Simulation summary

| Crystal | Space group | Case | Theory | Remark | Result |
|---|---|---|---|---|---|
| Cu2V2O7 | Fdd2 | (010) surface, ending in O over CuO, from the bulk band edges | r²SCAN | - | surface ionisation energy 6.99 eV |
| Ba$_{2}$Cu$_{2}$LaNbO$_{8}$ | I4/mcm | - | r²SCAN+U | - | average QTAIM atomic volume of Ba 21.7 Å³; average QTAIM atomic volume of La 17.1 Å³; average QTAIM atomic volume of Cu 10.2 Å³; average QTAIM atomic volume of Nb 8.8 Å³; average QTAIM atomic volume of O 12.6 Å³ |
| NbPtTi$_{2}$ | Fm-3m | - | GGA-PBEsol | - | K$_{0}$ 187 GPa |
| 2H-S$_{2}$Sn | - | vacancy on the sulfur sublattice (VS), Δμ at the growth limit of lowest defect ΔH$_{f}$ | r²SCAN+rVV10 with HSE06 band edges | further charges may be stable | E$_{form}$ at the VBM (q = +2) -1.03 eV; E$_{form}$ at the VBM (q = +1) 0.22 eV; E$_{form}$ at the VBM (q = 0) 1.58 eV |
| Hf3Ru4Al | Pmmm | - | r²SCAN | - | C$_{44}$ 136 GPa; C$_{55}$ 94.2 GPa; C$_{66}$ 92.6 GPa |
| Mg$_{3}$N$_{2}$ | Ia-3 | vanadium replacing magnesium | r²SCAN with HSE06 band edges | further charges may be stable | no-phonon line energy for hole trapping by the defect in charge state +2 1.41 eV; reorganisation energy λ for hole capture by a centre of charge +2 0.78 eV; average phonon energy for hole capture in charge state +2 70 meV; Huang–Rhys factor S (lower bound, hole capture, q = +2) 11.1; luminescence band maximum for radiative capture of a hole by the defect with charge +2 0.63 eV |
| Tl2Mn3O8 | C2/m | - | r²SCAN+U | - | oxygen 2p occupation number per atom 5.0; E$_{F}$-referenced center of mass of the occupied O 2p partial DOS -4.15 eV |
| As$_{2}$P$_{3}$SY$_{6}$ | C2/m | - | r²SCAN | - | C$_{44}$ 86.7 GPa; C$_{55}$ 55.7 GPa; C$_{66}$ 52.0 GPa; C$_{15}$ 15.8 GPa; C$_{25}$ -8.6 GPa; C$_{35}$ -7.1 GPa |
| BLi$_{2}$S$_{4}$Sc | I-4 | - | HSE06+BSE | - | ground-state direct-exciton binding energy 0.746 eV; energy of the first bright exciton 3.101 eV; BSE refractive index at 589 nm 2.428 |
| HfCo2SiB | I4mm | - | r²SCAN | - | 450 nm reflectance 45 %; 550 nm reflectance 50 %; 633 nm reflectance 54 %; 650 nm reflectance 55 % |
| AgCl$_{6}$LiMn | P-31c | - | r²SCAN+U | - | Cl quadrupolar coupling constant C$_{Q}$ (absolute value) 38.4 MHz; max. NQR freq. (Cl) 19.8 MHz |
| monoclinic O$_{7}$P$_{2}$Si | P2$_{1}$/c | - | r²SCAN | - | vibrational free energy at 50 K 110 meV atom⁻¹; vibrational free energy at 100 K 109 meV atom⁻¹; vibrational free energy at 200 K 105 meV atom⁻¹; vibrational free energy at 298 K 96 meV atom⁻¹; vibrational free energy at 600 K 40 meV atom⁻¹; vibrational free energy at 1000 K -83 meV atom⁻¹ |
| Cl$_{8}$Li$_{2}$PbRu | P-1 | - | r²SCAN+rVV10 | - | absolute value of the spin moment μ$_{S}$ at the Ru site (SOC included) 1.26 Bohr magnetons |
| HfGeS4 | Cmc21 | at 300 K | r²SCAN+rVV10 | - | 3rd-order/2nd-order force ratio in percent for thermal displacements with classical statistics 16; percentage share of four-phonon interactions in the scattering of heat-conducting phonons 5; wave-like tunneling share of κ$_{L}$ in percent 1 |
| Ba3Pt4As4 | Immm | - | r²SCAN | - | heat of formation -0.99 eV atom⁻¹ |
| HgP$_{2}$ | Pna2$_{1}$ | - | r²SCAN shifted to the HSE06 gap | - | zero-frequency electronic refractive index 3.28; electronic dielectric constant 10.8; n(589 nm) 4.15; long-wavelength birefringence 0.035; birefringence Δn at 589 nm 0.215; direct absorption onset at α = 1 μm⁻¹ 2.13 eV |
| Sr2YRuO6 | P21/c | - | r²SCAN | - | highest phonon frequency ω$_{max}$ 758 cm^-1; first moment of the normalized phonon density of states 307 cm^-1; Debye temp. (from avg. phonon frequency) 589 K; largest phonon band gap 119 cm^-1; ZPE 57.1 meV atom⁻¹; specific heat at constant volume at 298 K 0.439 J/g·K |
| Ag$_{6}$Ba$_{5}$Sr | Cmmm | - | r²SCAN | - | C$_{44}$ 12.2 GPa; C$_{55}$ 12.6 GPa; C$_{66}$ 12.3 GPa |
| P$_{13}$Se$_{87}$ glass | - | - | r²SCAN with HSE06's shift | a learned potential made the glass | n at 1550 nm 2.705 |
| PtZn8 | I4/mmm | - | r²SCAN | - | crystallographic density D$_{x}$ 9.475 g/cm3; ⟨d$_{NN}$⟩ 2.692 Å; lattice parameter along the a axis 8.161 Å; unit cell dimension c 3.779 Å; avg. NN distance at the Zn site (12 neighbors) 2.704 Å |
| As$_{3}$BaCuHf | Cmcm | - | r²SCAN | - | mean net atomic charge of Ba from Bader analysis 1.35 e; mean net atomic charge of Hf from Bader analysis 1.86 e; mean net atomic charge of Cu from Bader analysis 0.04 e; mean net atomic charge of As from Bader analysis -1.08 e |
| Ag$_{3}$CuTi$_{8}$ | P4/mmm | - | r²SCAN | - | average QTAIM atomic volume of Ti 13.8 Å³; average QTAIM atomic volume of Cu 18.1 Å³; average QTAIM atomic volume of Ag 21.9 Å³ |
| Mg$_{4}$Mo$_{2}$O$_{9}$ | C2/c | - | r²SCAN+U | - | net magnetic moment μ 0.13 Bohr magnetons per atom |
| ILaTl | R-3m | - | r²SCAN+rVV10 | - | thallium 6s occupation number per atom 1.2; occupied Tl 6s band center relative to the valence band maximum -6.69 eV; thallium 6p occupation number per atom 2.1; occupied Tl 6p band center relative to the valence band maximum -2.08 eV; lanthanum 5d occupation number per atom 1.9; lanthanum 4f occupation number per atom 0.2 |
| monoclinic ZrO2 | P21/c | - | r²SCAN | - | hole Fröhlich polaron binding energy 297 meV; binding energy E$_{b}$ of the Frohlich electron polaron 248 meV |
| PtAuZn2 | Cmmm | - | r²SCAN | - | Au–Zn nearest-neighbor distance 2.72 Å; Pt–Zn nearest-neighbor distance 2.72 Å |
| BaGa$_{2}$Ge$_{2}$O$_{8}$ | P2$_{1}$/c | gallium-on-germanium antisite defect (GaGe), Wyckoff position 4e at (0.06, 0.08, 0.74) | r²SCAN with HSE06 band edges | further charges may be stable | FWHM at 300 K of the luminescence from electron capture by a centre of charge 0 0.68 eV |
| As$_{4}$LaPd$_{6}$ | P-6m2 | - | r²SCAN | - | average QTAIM atomic volume of La 20.8 Å³; average QTAIM atomic volume of Pd 16.9 Å³; average QTAIM atomic volume of As 17.1 Å³ |
| AsFrO$_{6}$Te | P312 | - | r²SCAN | - | tellurium 5p occupation number per atom 1.3; occupied Te 5p band center relative to the valence band maximum -4.83 eV; oxygen 2p occupation number per atom 5.0; occupied O 2p band center relative to the valence band maximum -2.00 eV |
| Au$_{2}$CeNaP$_{2}$ | P-3m1 | - | r²SCAN | - | Na-site V$_{zz}$ -0.19 ×10²¹ V/m²; Na quadrupolar asymmetry parameter η$_{Q}$ 0.00; Na quadrupolar coupling constant C$_{Q}$ (absolute value) 0.484 MHz; max. NQR freq. (Na) 0.242 MHz; P-site V$_{zz}$ -4.69 ×10²¹ V/m²; P quadrupolar asymmetry parameter η$_{Q}$ 0.00 |
| BaO$_{3}$Ti | C222$_{1}$ | - | r²SCAN | signs depend on the cell's orientation | d14 coefficient for second-harmonic generation 1.20 pm/V |
| TaZr | P4/nmm | - | SOGGA | - | stiffness matrix element C13 104.9 GPa; stiffness matrix element C33 164.0 GPa; stiffness matrix element C44 55.88 GPa; Poisson's ratio (Hill) 0.330; polycrystalline longitudinal sound velocity 4.154 km/s; transverse wave speed c$_{T}$ in a polycrystalline solid 2.094 km/s |